We ran DFT (r2SCAN) on W2N3 in P63/mmc and found that its volume of the conventional unit cell is 115.3 Å³ and its number of atoms in the cell is 10.

We ran DFT-PBE on Ca₂PdPt in Fm3̄m and found that its volume of the conventional unit cell is 345.6 Å³, its number of atoms in the cell is 16 and its volume per atom is 21.60 Å³.

We ran rigid-ion Morse (force field) on LiAlSn2O6 in R3 and found that its volume of the conventional unit cell (hexagonal axes) is 316.7 Å³, its number of formula units Z is 3 and its volume per atom is 10.56 Å³.

When Ca2Cu4GeSi3 in P-4m2 is calculated with DFT (r2SCAN), the volume of the conventional unit cell (10 atoms) is 163.4 Å³.

We ran MACE-MPA-0 (machine-learned potential) on CuInCr4S8 in F-43m and found that its volume of the conventional unit cell is 1042 Å³ and its number of atoms in the cell is 56.

When NbTaRu4 in Amm2 is calculated with DFT (r2SCAN), the volume of the conventional unit cell is 183.8 Å³ and the number of atoms in the cell is 12.

We ran PBE+U on Ba₂PbTi₃O₉ in Cmm2 (remark: doubtful: this method may have relaxed the cell to another structure than the given one) and found that its volume of the conventional unit cell is 394.3 Å³, its number of formula units Z is 2 and its volume per atom is 13.14 Å³.

When In₂Ga₂As₃Sb in Fmm2 is calculated with HSE03 (remark: doubtful: the cell may not be fully relaxed), the volume of the conventional unit cell is 869.7 Å³, the number of atoms in the cell is 32 and the volume per atom is 27.18 Å³.

We ran DFT (r2SCAN) on Cs₃NaW₂O₈ in P4̄ and found that its volume of the conventional unit cell is 359.9 Å³, its number of atoms in the cell is 14 and its volume per atom is 25.71 Å³.

We ran PBE+D3(BJ) on lithium metathioborate in P3m1 and found that its volume of the conventional unit cell (4 atoms) is 58.43 Å³.

When nickel monogermanide in C2/m is calculated with HISS, the volume of the conventional unit cell is 206.7 Å³, the number of atoms in the cell is 16 and the volume per atom is 12.92 Å³.

We ran DFT (r2SCAN) on Mg₃Al₉O₁₅N in Pm and found that its volume of the conventional unit cell (Z = 1) is 262.1 Å³.

We ran DFT (r2SCAN) on CoRh₁₂Ir₃ in P4/mmm and found that its volume of the conventional unit cell is 218.7 Å³, its number of formula units Z is 1 and its volume per atom is 13.67 Å³.

We ran DFT (r2SCAN) on In₂ScGaAl₄O₁₂ in P1 and found that its volume of the conventional unit cell is 220.1 Å³ and its number of formula units Z is 1.

We ran DFT (r2SCAN) on Hf₂CS₂ in P3̄m1 and found that its volume of the conventional unit cell (Z = 1) is 93.10 Å³.

When HfZr2Pd in P4mm is calculated with DFT (r2SCAN), the volume of the conventional unit cell (Z = 1) is 81.88 Å³ and the volume per atom is 20.47 Å³.